Simulation summary

Calculations on a pair made of a C-for-N substitution and a missing O atom (CN–VO) in sinoite (disilicon dinitride oxide) with hybrid DFT (HSE06) (remark: shallow levels aren't counted) yield a q_max (most positive stable charge) of 2 e and a minimum stable charge of -2 e.